Computed values

1. RbLiZnS$_{2}$ (I-4m2, tetragonal): r2SCAN+rVV10 magnetic moment 0.00 μB/atom